Within DFT-r2SCAN, Y₆Fe₂In (Immm) is found to have a net magnetization of 0.23 μB per atom. Cr₂RuIr₅ (I4/mmm) was studied in DFT-PBEsol, where its net magnetization equals 0.24 μB per atom. Within DFT-r2SCAN, α-tungsten monoboride (I4₁/amd) is found to have a net magnetization of 0.00 μB per atom. Within DFT-r2SCAN, Na₅PoO₆ (C2/m) is found to have a net magnetization of 0.08 μB per atom. NiCoGe (I4mm) was studied in DFT (LDA), where its net magnetization equals 0.00 μB per atom. Sr16Bi8Sc6InRhO48 (P-1) was studied in r2SCANh, where its net magnetization equals 0.00 μB per atom. La₅IrGe₂ (Pbam) was studied in DFT-r2SCAN, where its net magnetization equals 0.10 μB per atom. Within DFT-PBEsol, CoPt₂Ni₈ (C2/m) is found to have a net magnetization of 0.69 μB per atom. Within PBEsol+SOC, BaVNiSb₂ (I4̄m2) is found to have a net magnetization of 0.23 μB per atom. BaMg₂In₂N₄ (P4/m) was studied in DFT-r2SCAN, where its net magnetization equals 0.00 μB per atom. Eu2Zn4Si3Ge (Amm2) was studied in BLYP+U+SOC, where its net magnetization equals 1.39 μB per atom. RbCuGaF₆ (C2) was studied in r2SCAN+U, where its net magnetization equals 0.11 μB per atom. Within r2SCAN+U, Sr₃Ta₂MoO₉ (P3̄m1) is found to have a net magnetization of 0.13 μB per atom. LiTiTe2 (P-3m1) (on the lattice of LiScTe2) was studied in DFT-PBEsol, where its net magnetization equals 0.24 μB per atom. Ti₅Ga₃Al (P6₃/mcm) was studied in DFT-r2SCAN, where its net magnetization equals 0.00 μB per atom. K₃ReO₄ (I4̄2m) was studied in DFT-r2SCAN, where its net magnetization equals 0.00 μB per atom. Within r2SCAN+U, MnFe₃Sn₂(PO₄)₆ (R3) is found to have a net magnetization of 0.03 μB per atom. Mg₄As₂Te (Fd3̄m) was studied in HSEsol, where its net magnetization equals 0.00 μB per atom. nickel metavanadate (C2/m) was studied in PBEsol+U, where its net magnetization equals 0.22 μB per atom. Mo₃MnIr₄ (Cmmm) was studied in DFT-PBEsol, where its net magnetization equals 0.16 μB per atom. CrAu₂ (Pnma) (at 3 GPa) was studied in DFT-r2SCAN, where its net magnetization equals 0.00 μB per atom. VNbO₄ (P2₁/m) was studied in DFT (LDA), where its net magnetization equals 0.31 μB per atom. Within DFT-r2SCAN, Y₄Ga₂O (P2₁/m) is found to have a net magnetization of 0.05 μB per atom. Within DFT-r2SCAN, ytterbium disilicate (C2/m) is found to have a net magnetization of 0.00 μB per atom. V2MnGa2 (C2/m) was studied in DFT-r2SCAN, where its net magnetization equals 0.00 μB per atom. V3Co20B6 (Fm-3m) was studied in DFT-r2SCAN, where its net magnetization equals 0.74 μB per atom. Within DFT-r2SCAN, lanthanum oxytelluride (P3̄m1) is found to have a net magnetization of 0.00 μB per atom. Na₂ThF₆ (P321) was studied in DFT-r2SCAN, where its net magnetization equals 0.00 μB per atom. Y₂ZrIn₃ (P4/mmm) was studied in DFT-r2SCAN, where its net magnetization equals 0.00 μB per atom. LiFeBr₄ (Cmmm) was studied in DFT-r2SCAN (remark: doubtful: it relaxed to a cell whose proportions differ from the given one's by over 8%), where its net magnetization equals 0.00 μB per atom. Within DFT-r2SCAN, BaAg₂O₂ (I4₁/amd) is found to have a net magnetization of 0.00 μB per atom. Within DFT-r2SCAN, Ta₅MnFe₄ (P4/mmm) is found to have a net magnetization of 0.39 μB per atom.